DFT results

[r2SCAN with HSE06's shift] ZnO-Al2O3 glass (molar ratio 87:13) (remark: a learned potential made the glass): refractive index at 633 nm = 1.909